DFT results

orthorhombic K2V2Br5F (Pmn21, orthorhombic)
functional: r2SCAN
magnetic moment per atom: 0.00 μB/atom